Simulation summary

Within PBEsol, MgCd3Ta2Pd18 in I4mm is found to have a volume of the conventional unit cell of 730.9 Å³, a number of formula units Z of 2 and a volume per atom of 15.23 Å³.

Within GFN1-xTB (tight binding), tungsten triselenide (WSe3) in P4/ncc (remark: doubtful: it relaxed to a cell whose proportions differ from the given one's by over 8%) is found to have a volume of the conventional unit cell of 414.4 Å³ and a number of formula units Z of 4.